With PBEsol+SOC, we obtain for Sr2UCu2S5 [C2/m] a magnetic moment of 1.66 μB per formula unit.
With DFT-r2SCAN, we obtain for Nb3Co4Ag [C2/m] (remark: another spin order may be lower) a total magnetic moment of 4.15 μB per formula unit.
With Hartree-Fock, we obtain for LiFeZr2O6 [R3, rhombohedral] (remark: another spin order may be lower) a net magnetic moment of 5.0 μB per formula unit.
Calculations on CsAcGeSe4 [P2_1, monoclinic] with DFT-r2SCAN yield a magnetic moment per formula unit of 0.00 μB.
With optB88-vdW, we obtain for RbNaSn2P2 [P-6m2] a total spin moment per formula unit of 0.00 μB.
With PBE+U, we obtain for YFeO3 [R-3, rhombohedral] a magnetic moment per formula unit of 0.00 μB.
Calculations on L21 Ru2FeSn with DFT (LDA) yield a net magnetic moment of 3.83 μB per formula unit.
Calculations on TiCu2Al [P4/mmm, tetragonal] with DFT-r2SCAN (remark: another spin order may be lower) yield a net magnetic moment of 0.97 μB per formula unit.
With DFT-r2SCAN, we obtain for PbTi2SnO6 [Amm2, orthorhombic] a total spin moment of 0.00 μB per formula unit.
With DFT-r2SCAN, we obtain for EuPdGa [Pnma, orthorhombic] a net magnetic moment of 0.00 μB per formula unit.
With DFT-PBE, we obtain for Lu3Mg3RhPd2 [P-62m, hexagonal] a total spin moment per formula unit of 0.00 μB.
Calculations on Ti2SnO5 [Cmcm, orthorhombic] with DFT-HSE06 yield a net magnetic moment of 0.00 μB/formula unit.
Calculations on Ir3Hg2Zn [P4/mmm] with DFT-r2SCAN yield a total spin moment per formula unit of 0.00 μB.
With DFT-r2SCAN, we obtain for Ca(O2)2 [I4/mmm] a net moment of 2.0 μB/formula unit.
Calculations on ZrZnAl22As24 [P3m1, trigonal] with DFT-r2SCAN yield a total magnetic moment of 0.00 μB/formula unit.
With rSCAN, we obtain for FeCoNi2 [F-43m, cubic] a total magnetic moment per formula unit of 5.92 μB.
With DFT (LDA), we obtain for Mg4Rh2CoAu [R-3m, rhombohedral] (remark: another spin order may be lower) a magnetic moment of 0.55 μB per formula unit.
With DFT-r2SCAN, we obtain for TiVSnC [P6_3mc, hexagonal] (remark: the magnetic order is undecided) a total magnetic moment of 0.00 μB per formula unit.
With HSE06+D3, we obtain for Sr(IO3)2 [P3, trigonal] a total spin moment of 0.00 μB per formula unit.
With r2SCAN+rVV10, we obtain for Ag2Te4IBr [P1, triclinic] a net magnetic moment of 0.00 μB/formula unit.
Calculations on CaFe2OS2 [Pmmn, orthorhombic] with SCAN (remark: other calculations of this phase find no net moment) yield a total magnetic moment of 7.98 μB per formula unit.
Calculations on KMgP [P4/nmm] with HSEsol yield a net moment of 0.00 μB/formula unit.
Calculations on As2O3 [I-43d] with HSE06+D3 yield a magnetic moment per formula unit of 0.00 μB.
With DFT-PBE, we obtain for GaVCGe [P3m1, trigonal] (remark: another spin order may be lower) a total spin moment per formula unit of 0.75 μB.